## LaEuIr2B2N2 (P4mm)
DFT-r2SCAN results
magnetic polarization J: 0.70 T
spin polarisation at the Fermi level: 66 %

## CuIn5Te8 (C2)
r2SCAN+rVV10 results
mean net atomic charge of Cu from Bader analysis: 0.21 e
mean net atomic charge of In from Bader analysis: 0.79 e
mean net atomic charge of Te from Bader analysis: -0.52 e

## SrVNiAs2 (I-4m2)
PBEsol+DMFT results
maximum long-time d-shell magnetic moment in the paramagnetic phase: 0.957 μ_B
maximum instantaneous local moment of a d shell: 2.106 μ_B
quasiparticle mass enhancement factor m*/mb: 1.888

## Ni3Al (trinickel aluminide) (Fm-3m)
SevenNet-l3i5 (machine-learned potential) results
minimum optical phonon frequency ω_min at the Γ point (imaginary modes negative): 189.4 cm⁻¹

## Au5Al4 (Immm)
DFT-r2SCAN results
interband ε2 at 3 eV: 13
interband ε2 at 5 eV: 4.4

## BaO2 (barium dioxide) (C2/c), N_O defect, in equilibrium with the phases into which the crystal would decompose
r2SCAN with HSE06 band edges results
defect formation energy of the 0 charge state for EF at the valence band edge: 2.11 eV
defect formation energy of the -1 charge state for EF at the valence band edge: 4.97 eV

## RbCoTiS3 (P21/m)
DFT-r2SCAN results
hole effective mass along [010]: 2.2 m₀
hole effective mass mh* at 2° to the [101] axis: 4.8 m₀
hole effective mass mh* at 8° to the [10−1] axis: 36 m₀

## MoS3 (molybdenum(VI) sulfide) (P63)
DFT-r2SCAN results
volume per atom: 21 Å³ per atom

## orthorhombic MnFeP (Pnma)
DFT-r2SCAN results
volume per atom: 12 Å³ per atom

## cubic NbN(100)/trigonal CuScS2(11-20) interface
r2SCAN+rVV10 results
closest atomic contact across the interface: 2.20 Å
interfacial dipole: -1.13 eV

## FrK2Sc(PO4)2 (P-3m1)
r2SCAN shifted to the HSE06 gap results
refractive index n (λ → ∞): 1.67
electronic dielectric constant: 2.79
real part of the complex refractive index at 589 nm: 1.69
Δn (long-wavelength limit): 0.013
birefringence at 589 nm: 0.014
Abbe number Vd: 61

## CaLa2PdO6 (P21/c)
r2SCAN shifted to the HSE06 gap results
refractive index n (λ → ∞): 2.21
electronic dielectric constant: 4.88
real part of the complex refractive index at 589 nm: 2.29
Δn (long-wavelength limit): 0.032
birefringence at 589 nm: 0.035
Abbe number Vd: 20